First-principles data

SrCu4Ge3 (P4/mmm, #123) / DFT (PBEsol) / formation energy: -0.20 eV/atom
TlAlO2 (R32, #155) / r²SCAN+rVV10 / formation energy: -2.36 eV/atom